Crystal	Space group	Case	Theory	Remark	Result
GaRhSe3	-	zinc atom occupying a gallium lattice site in a sheet, 1 in every 4 substituted	DFT-r2SCAN	doubtful	work function φ 5.8 eV
monoclinic S3Sc6Se2Te	C2/m	-	DFT-r2SCAN	-	per-atom electron population of the occupied Sc(3d) states 2.0; EF-referenced center of mass of the occupied Sc 3d partial DOS -3.24 eV; per-atom electron population of the occupied Te(5s) states 1.7; EF-referenced center of mass of the occupied Te 5s partial DOS -12.72 eV; per-atom electron population of the occupied Te(5p) states 4.7; EF-referenced center of mass of the occupied Te 5p partial DOS -4.22 eV
rhombohedral Au4CaSrZn2	R-3m	-	DFT-r2SCAN	-	D(EF) with spin-orbit interaction 0.43 per eV per atom
Ta28.57O71.43 glass (at.%)	-	cobalt atom occupying a tantalum site, averaged over sites	DFT-HSE06	this method missed its lab check; a learned potential made the glass	Et − EV, vertical transition -3 → -2 1.57 eV; EC − Et, vertical transition -3 → -2 3.32 eV
Ti(0001)/La2O3(0001) interface	-	-	r²SCAN+rVV10	this method failed a lab check: a work of adhesion's change between two substrates	separation work 2.14 J/m^2; interfacial work of adhesion (bounded above by 2γ of the metal) 2.14 J/m^2; Young–Dupré contact angle 96.4 °
rhombohedral B4O12Sc3Sr	R32	-	DFT-r2SCAN	-	phonon band center 491 1/cm; Debye temperature from the mean phonon frequency 943 K; width of the widest forbidden frequency range between phonon bands 203 1/cm; ZPE 91.4 meV/atom; specific heat cv at 298 K 0.720 J/(g K)
a-Si0.6Sc0.4O1.8/Ge	-	-	r²SCAN with hybrid band edges	a learned potential made the glass; this method failed its lab check	CBM of Si0.6Sc0.4O1.8 relative to Ge 3.606 eV; VBM of Ge relative to Si0.6Sc0.4O1.8 3.629 eV
Mg2Sn(CN2)N2	P-3m1	-	DFT-r2SCAN	-	magnetic moment 0.0 μB/atom